Simulation summary

According to HSE06 hybrid DFT, the O_i defect in orthorhombic perovskite lanthanum indium oxide has a transition level above valence band (+2/+1) of 0.18 eV, a transition level below conduction band (+2/+1) of 4.12 eV, a transition level above valence band (+1/0) of 0.63 eV, a transition level below conduction band (+1/0) of 3.67 eV, a transition level above valence band (0/-2) of 2.34 eV and a transition level below conduction band (0/-2) of 1.97 eV.
According to r2SCAN meta-GGA, IrAlGe (P4mm) has a shear modulus of 73 GPa and a Young's modulus of 188 GPa.
According to r2SCAN meta-GGA, Cs2MnCl6(110) surface (No. 225) (film thickness 14.3 Å) has a surface electron affinity of 5.71 eV.
According to r2SCAN meta-GGA, SrAg2GeSe2S2 (No. 5) has an elastic constant (C46) of -0.7 GPa.
At the r²SCAN+U level, Cs2NaTi3F12 (No. 166) shows a Curie temperature of 3.7 K, a mean field temperature of 9.5 K, a Curie Weiss temperature of 9.5 K and a magnon bandwidth of 7.5 meV.
According to r2SCAN meta-GGA, Sc3S4(100) surface (No. 12) (top layer a half layer of Sc, then 2 S) has a tensile surface stress averaged over directions of -0.4 N/m.
At the HSE06 hybrid DFT level, the V_Bi defect in Ba2BiInSe5 (No. 36) (remark: further charges may be stable) shows a transition level below conduction band (+3/+1) of 1.57 eV, a transition level above valence band (+1/-1) of 0.90 eV, a transition level below conduction band (+1/-1) of 0.88 eV, a transition level above valence band (-1/-3) of 1.03 eV and a transition level below conduction band (-1/-3) of 0.75 eV.
At the r²SCAN+rVV10 level, In2SiTe5 (No. 44) shows a volume of 34.2 Å³ per atom.
At the r2SCAN meta-GGA level, BaAg2Zn3 (No. 63) shows a volume of 21.5 Å³ per atom.
According to r2SCAN meta-GGA, FeTi4S8 (No. 12) has a magnetic moment of 0.18 μB per atom.
According to r2SCAN meta-GGA, MoPd4Ag (No. 47) has an elastic constant (C11) of 322 GPa, an elastic constant (C12) of 156 GPa, an elastic constant (C13) of 97.0 GPa, an elastic constant (C22) of 257 GPa, an elastic constant (C23) of 147 GPa and an elastic constant (C33) of 286 GPa.
According to r²SCAN+rVV10, SrCuAlTe3 (No. 11) has a bulk modulus of 44 GPa.
At the r2SCAN meta-GGA level, V3Si2 (No. 127) shows a mean interband ε2 from 800 to 2500 nm of 38.
At the r²SCAN+rVV10 level, K3LaNp2Te6 (No. 12) shows an effective density of valence states at 300 K of 1.3e+19 per cm³, a distance to the next valence band of its spin of 0.10 eV and a distance to the valence top of the other spin of 0.91 eV.
According to r²SCAN+U, La2CoPdO6 (R-3) has an elastic constant (C11) of 260 GPa, an elastic constant (C12) of 145 GPa, an elastic constant (C13) of 115 GPa, an elastic constant (C33) of 246 GPa, an elastic constant (C44) of 67.6 GPa and an elastic constant (C14) of -1.6 GPa.
At the DFT (PBEsol) level, Ti6Zn7 (No. 166) shows a density of states within about 0.4 eV of the Fermi level of 0.942 states/eV per atom, a spin polarisation near the Fermi level of -4.56 % and a largest spin moment on one atom of 0.954 μB.